Q: What does HSEsol give for RbNaCdF6 (P312, no. 149)?
A: The calculated band gap is 0.00 eV.